First-principles data

Crystal; Theory; Remark; Result
P4/mmm NbRu(101) on Pnma IrSi(101), fit 2; r2SCAN+rVV10; -; "work of separation 4.20 J/m²; shortest distance across 2.44 Å; contact potential -0.727 eV"
AlAs(110) (F-43m) on a CuBr(110) (F-43m) substrate; r2SCAN+rVV10; -; "work of separation 1.05 J/m²; shortest distance across 2.29 Å; interface dipole 0.23 eV"
CaTe(100) (Fm-3m) on a TbVO4(110) (I41/amd) substrate; r2SCAN+rVV10; -; "work of separation 0.641 J/m²; shortest distance across 2.29 Å; interface dipole -0.274 eV"
P6/mmm YSi2(10-11) on P63cm YInO3(11-20); r2SCAN+rVV10; this method failed a lab check: work of separation; work of separation 1.09 J/m²
ZrO2(110) (P21/c) on a BaAl2Te4(100) (P4/nbm) substrate; r2SCAN+rVV10; -; "work of separation 0.39 J/m²; shortest distance across 3.09 Å; interface dipole 0.41 eV"
Ti(10-10) (P63/mmc) on an AlP(110) (F-43m) substrate, fit 3; r2SCAN+rVV10; this method failed a lab check: work of separation; work of separation 3.04 J/m²
BN(0001) (P63/mmc) on a GeS(100) (Pnma) substrate; r2SCAN+rVV10; -; "work of separation 0.353 J/m²; shortest distance across 3.36 Å; interface dipole -0.279 eV"
MoO2(10-1) (P21/c) on a BAs(110) (F-43m) substrate; r2SCAN+rVV10; this method failed a lab check: work of separation; work of separation 2.60 J/m²